First-principles data

With DFT (r2SCAN), we obtain for Hg3MgSe2Te2 (Cmm2) a cell volume V of 508.6 Å³ and a number of atoms in the cell of 16.

With DFT-PBEsol, we obtain for Al2Ti3W (P-3m1) a cell volume V (Z = 1) of 93.83 Å³.

With TPSS, we obtain for BiAlPAs (P3m1) a cell volume V (4 atoms) of 112.2 Å³ and a volume per atom of 28.05 Å³.

Calculations on orthorhombic Ag8GeS6 with hybrid DFT (HSE06) yield a cell volume V of 1238 Å³, a number of formula units Z of 4 and a volume per atom of 20.63 Å³.